Computed values

[DFT (r2SCAN)] orthorhombic Y₃Co₃Zn (Cmcm): distance to the convex hull = 37 meV/atom, atomisation energy per atom = 4.17 eV/atom, density of states at the Fermi energy = 0.56 per eV per atom, unenhanced Sommerfeld coefficient γ = 9.17 mJ/(mol K²), theoretical density = 6.31 g/cc
[DFT (r2SCAN)] orthorhombic Sc₆Si₅ (Ibam): distance to the convex hull = 99 meV/atom, atomisation energy per atom = 5.07 eV/atom, density of states at the Fermi energy = 0.51 per eV per atom, unenhanced Sommerfeld coefficient γ = 13.1 mJ/(mol K²), theoretical density = 3.28 g/cc
[PBEsol+DMFT] rhombohedral Sc₄Ir₂Rh (R-3m): Sommerfeld coefficient = 10.227 mJ/(mol K²)
[r2SCAN+U] trigonal SrCaVF₆ (P-31c): S_vib at 50 K = 22.5 J/(mol K), S_vib at 100 K = 71.1 J/(mol K), S_vib at 200 K = 166.5 J/(mol K), S_vib at 298 K = 239.4 J/(mol K), S_vib at 600 K = 385.2 J/(mol K), S_vib at 1000 K = 497.7 J/(mol K)
[r2SCAN+U] MgFeP2O7 (P-1): S_vib at 50 K = 9 J/(mol K), S_vib at 100 K = 38 J/(mol K), S_vib at 200 K = 109 J/(mol K), S_vib at 298 K = 172 J/(mol K), S_vib at 600 K = 318 J/(mol K), S_vib at 1000 K = 444 J/(mol K)
[DFT (r2SCAN)] rhombohedral Ca₃BiO₆ (R-3): constant-volume heat capacity at 50 K = 33 J/(mol K), constant-volume heat capacity at 100 K = 95 J/(mol K), constant-volume heat capacity at 200 K = 176 J/(mol K), constant-volume heat capacity at 298 K = 209 J/(mol K), constant-volume heat capacity at 600 K = 238 J/(mol K), constant-volume heat capacity at 1000 K = 245 J/(mol K)
[DFT (r2SCAN)] tetragonal Ni₅Zn₄ (I4/mmm): distance to the convex hull = 72 meV/atom, atomisation energy per atom = 3.39 eV/atom, density of states at the Fermi energy = 0.56 per eV per atom, unenhanced Sommerfeld coefficient γ = 11.97 mJ/(mol K²), theoretical density = 8.82 g/cc
[DFT (r2SCAN)] tetragonal Ca₂YSn₉ (P4/mmm): distance to the convex hull = 55 meV/atom, atomisation energy per atom = 3.52 eV/atom, density of states at the Fermi energy = 0.38 per eV per atom, unenhanced Sommerfeld coefficient γ = 10.8 mJ/(mol K²), theoretical density = 6.52 g/cc, heat of formation with spin-orbit effects included = -0.378 eV/atom
[PBEsol+DMFT] monoclinic Co₂Pt₂Cu₃ (C2/m): Sommerfeld coefficient = 128.24 mJ/(mol K²)
[r2SCAN+U] Ca5Cr3O12Cl (P63): S_vib at 50 K = 36 J/(mol K), S_vib at 100 K = 126 J/(mol K), S_vib at 200 K = 313 J/(mol K), S_vib at 298 K = 462 J/(mol K), S_vib at 600 K = 777 J/(mol K), S_vib at 1000 K = 1031 J/(mol K)
[DFT (r2SCAN)] monoclinic Ag₂CuRhO₄ (P2/m): distance to the convex hull = 0.0 meV/atom, atomisation energy per atom = 3.94 eV/atom, density of states at the Fermi energy = 0.05 per eV per atom, unenhanced Sommerfeld coefficient γ = 0.96 mJ/(mol K²), theoretical density = 7.57 g/cc
[DFT (r2SCAN)] monoclinic YNiCu₁₁ (C2/m): distance to the convex hull = 22 meV/atom, atomisation energy per atom = 4.05 eV/atom, density of states at the Fermi energy = 0.38 per eV per atom, unenhanced Sommerfeld coefficient γ = 11.7 mJ/(mol K²), theoretical density = 8.45 g/cc
[DFT (r2SCAN)] cubic CaLaGaAl (F-43m): distance to the convex hull = 119 meV/atom, atomisation energy per atom = 3.53 eV/atom, density of states at the Fermi energy = 0.64 per eV per atom, unenhanced Sommerfeld coefficient γ = 6.00 mJ/(mol K²), theoretical density = 4.36 g/cc
[r2SCAN+rVV10] amorphous Si₀.₆₁Al₀.₂₇B₀.₁₂O₁.₈ (remark: a learned potential made the glass): S_vib(300 K) = 1.70 k_B per atom, zero-point energy (ZPE) = 104 meV/atom
[r2SCAN+rVV10] amorphous AlYOx (Al:Y = 62:38) (remark: a learned potential made the glass): S_vib(300 K) = 1.98 k_B per atom, zero-point energy (ZPE) = 79.0 meV/atom
[r2SCAN+rVV10] Sn2BiSb2 (R-3m): distance to the convex hull = 44 meV/atom, atomisation energy per atom = 2.98 eV/atom, density of states at the Fermi energy = 0.45 per eV per atom, unenhanced Sommerfeld coefficient γ = 5.35 mJ/(mol K²), theoretical density = 7.72 g/cc, heat of formation with spin-orbit effects included = 0.036 eV/atom
[r2SCAN, harmonic] trigonal ScTi₂N₃ (P-3m1): ratio of the frequencies just above and just below the lowest phonon gap in r2SCAN (1 for a gapless spectrum) = 1.16, vibrational zero-point energy at the r²SCAN level = 74.0 meV/atom, vibrational entropy S_vib at 298 K (r2SCAN) = 87.0 J/(mol K)
[DFT (r2SCAN)] tetragonal CoNi₄Rh₄ (I4/mmm): distance to the convex hull = 22 meV/atom, atomisation energy per atom = 5.00 eV/atom, density of states at the Fermi energy = 1.04 per eV per atom, unenhanced Sommerfeld coefficient γ = 22.14 mJ/(mol K²), theoretical density = 10.64 g/cc
[PET-OMAD-S (machine-learned potential)] Sc3Ag2Ir (P-3m1): average linear CTE at 300 K = 12.35 ×10⁻⁶ K⁻¹, mode-averaged Grüneisen parameter at T = 300 K = 1.903, heat capacity C_p at 300 K = 145.62 J/(mol K), S at 298.15 K = 228.42 J/(mol K)
[DFT (r2SCAN)] Sr2Cu3Ga4Al (P-4m2): distance to the convex hull = 85 meV/atom, atomisation energy per atom = 3.38 eV/atom, density of states at the Fermi energy = 0.40 per eV per atom, unenhanced Sommerfeld coefficient γ = 9.5 mJ/(mol K²), theoretical density = 5.82 g/cc
[DFT (r2SCAN)] tetragonal Ir₅ZnAl₄ (P4/mmm): distance to the convex hull = 6 meV/atom, atomisation energy per atom = 6.07 eV/atom, density of states at the Fermi energy = 0.13 per eV per atom, unenhanced Sommerfeld coefficient γ = 3.0 mJ/(mol K²), theoretical density = 14.05 g/cc, heat of formation with spin-orbit effects included = -0.892 eV/atom
[PBEsol+DMFT] orthorhombic ordered HfTa₀.₅Nb₀.₅Ge (Immm): Sommerfeld coefficient = 3.192 mJ/(mol K²)
[DFT (r2SCAN)] monoclinic Ag₆SF₅ (C2/m): distance to the convex hull = 17 meV/atom, atomisation energy per atom = 3.05 eV/atom, density of states at the Fermi energy = 0.55 per eV per atom, unenhanced Sommerfeld coefficient γ = 15.5 mJ/(mol K²), theoretical density = 7.13 g/cc
[DFT (r2SCAN)] monoclinic Sr₃Co₂Ga₃ (C2/m): distance to the convex hull = 162 meV/atom, atomisation energy per atom = 3.13 eV/atom, density of states at the Fermi energy = 0.65 per eV per atom, unenhanced Sommerfeld coefficient γ = 12.16 mJ/(mol K²), theoretical density = 4.97 g/cc
[PBEsol+DMFT] orthorhombic Co₅GaC₂ (Immm), -0.5% biaxial strain in the (001) plane: Sommerfeld coefficient = 25.304 mJ/(mol K²)
[DFT (r2SCAN)] ThCr2Si2-type LaIr₂Si₂: S_vib at 50 K = 13.0 J/(mol K), S_vib at 100 K = 47.0 J/(mol K), S_vib at 200 K = 105.5 J/(mol K), S_vib at 298 K = 148.0 J/(mol K), S_vib at 600 K = 230.5 J/(mol K), S_vib at 1000 K = 293.0 J/(mol K)
[r2SCAN, harmonic] rock salt ZrN (Fm-3m): vibrational entropy S_vib at 298 K (r2SCAN) = 39.2 J/(mol K), largest vibrational wavenumber at the Brillouin-zone centre (r2SCAN, LO shift omitted) = 487 cm^-1, largest imaginary phonon frequency (r2SCAN, given as negative, 0 if none) = 0 cm^-1, lowest optical phonon frequency ω_opt(Γ) in r2SCAN (< 0 if imaginary) = 487 cm^-1, r2SCAN phonon frequency averaged over all modes = 328 cm^-1, vibrational zero-point energy at the r²SCAN level = 60.9 meV/atom [measured: standard entropy = 9.29 cal/(mol K) (S(298.15 K) - S(0 K))]
[DFT (r2SCAN)] AuIn₂ with 1 of 7 Au atoms replaced by Cu and 1 of 14 In atoms by Zn: relative volume change upon formation from the pure elements = 1.22 %, enthalpy of formation from the elements = -0.262 eV/atom, energy relative to the lowest-energy decomposition products = 0.016 eV/atom
[PBEsol+DMFT] tetragonal YCoRuGe₂ (1 0 0) surface (I-4m2), 8.1 Å film: Sommerfeld coefficient = 11.205 mJ/(mol K²)
[DFT (r2SCAN)] triclinic BaAg₂VSeS₃ (P1): S_vib at 50 K = 64.0 J/(mol K), S_vib at 100 K = 140.8 J/(mol K), S_vib at 200 K = 249.6 J/(mol K), S_vib at 298 K = 321.6 J/(mol K), S_vib at 600 K = 456.8 J/(mol K), S_vib at 1000 K = 557.6 J/(mol K)
[PBEsol+DMFT] cubic WCr₄Al (F-43m): Sommerfeld coefficient = 10.116 mJ/(mol K²)
[PBEsol+DMFT] tetragonal RuPt₃Al₄ (P4/mmm): Sommerfeld coefficient = 5.400 mJ/(mol K²)